Calculated properties

[a photodiode's simulation (drift-diffusion, with HSE06's gap and AMSET on r²SCAN's bands)] hexagonal BaAl2O4 in P63, wavelength: 160, thickness: 2000, diameter: 50, bias: 3, gap: HSE06, bands: semilocal: quantum efficiency η at λ = 160 nm = 100 %